First-principles data

La2SeSF2 (P4mm) by HSE => theoretical minimum direct energy gap 2.18 eV, theoretical E_gap with SO coupling 2.05 eV, theoretical smallest direct gap including spin–orbit coupling (SOC) 2.05 eV
hexagonal ErZnTl (P63/mmc, No. 194), (11-21) face, a half layer of ZnTl termination above Er by r²SCAN => surface energy averaged over both terminations 1.15 J m-2, average isotropic surface stress (positive = tensile) 1.4 N/m
MgCoGe (P4/nmm), +1.5% biaxial strain in the (001) plane by r²SCAN (remark: without LO-TO splitting) => ω_max(Γ) 287 cm⁻¹
hexagonal trilithium phosphide (P63/mmc, No. 194), silicon substituting for phosphorus (Si_P), at the chemical potential limit most favorable to the defect by r2SCAN with HSE06 band edges => formation energy at the VBM for charge state +1 0.68 eV, formation energy at the VBM for charge state 0 0.93 eV, formation energy at the VBM for charge state -1 1.75 eV
orthorhombic disilicon dinitride oxide, potassium hopping between interstitial positions, +1 charge state by CCSD(T) embedded in RPA+ (remark: this method missed its lab check) => [0 0 1] migration barrier 0.92 eV
rhombohedral Ca3IrO6 (R-3, No. 148) by r²SCAN => T_Curie 43 K, magnetic transition temperature (MFA) 64 K, θCW -112 K, magnon bandwidth 13 meV
Tb3Tl5 (Cmcm) by r²SCAN => Fermi-level density of states g(EF) in the presence of SOC 0.47 per eV per atom
Ti6InGa (Pm-3) by r²SCAN => ρ 5.71 g/cm^3
triclinic ZnGa2Te3S (P1, No. 1) by r2SCAN and r2SCAN+rVV10 (remark: signs depend on the cell's orientation) => r41 4.52 pm/V, r63 4.51 pm/V, r52 4.43 pm/V, r23 1.11 pm/V, r11 1.07 pm/V, r51 -1.07 pm/V
tetragonal copper zinc germanium selenide (001) covered by orthorhombic perovskite barium titanate (100) by r2SCAN+rVV10 => work per unit area to separate the interface into two free surfaces 0.93 J m-2, closest atomic contact across the interface 1.91 Å, interface dipole 0.30 eV
monoclinic Sc8Ni2Pt (C2/m, No. 12) by r²SCAN => Sc 3d projected DOS at the Fermi level (states/eV per Sc atom) 0.62, Ni 3d projected DOS at the Fermi level (states/eV per Ni atom) 0.27, Pt 5d projected DOS at the Fermi level (states/eV per Pt atom) 0.090
half-Heusler VRuSb (F-43m) by r²SCAN => elastic stiffness C11 256 GPa, elastic stiffness C12 136 GPa, elastic stiffness C44 50.3 GPa
cubic CoNi3Se4 (P-43m, No. 215), under biaxial strain of -1.5% in the (110) plane, other dimensions fixed by PBEsol+DMFT => maximum dynamically screened moment of a d shell in the paramagnetic state 0.499 μ_B, largest instantaneous d-shell moment m_inst 1.570 μ_B, quasiparticle mass enhancement factor m*/mb 1.481
cubic WN (tungsten mononitride) (Pm-3m, No. 221), (100) face, WN2 termination above W2N by r²SCAN => E_vac − EF 4.68 eV; vs experiment: WN (phase not stated): work function = 5 eV (capacitor top electrode material)
Mn(CO3)2 (R-3) by r2SCAN+U+rVV10 => exfoliation energy 17.6 meV Å⁻², exfoliation energy E_exf 35 meV/atom, E_exf (lower-energy stacking) 22.0 meV Å⁻², monolayer ionization energy 8.14 eV
monoclinic Li5TaO5 (C2/m, No. 12), chlorine substituting for oxygen (Cl_O), 4i, frac. coords. 0.16 0 0.82, growth conditions minimizing the defect's E_form by r2SCAN with HSE06 band edges (remark: further charges may be stable) => defect formation energy E^f for a mid-gap Fermi level 0.49 eV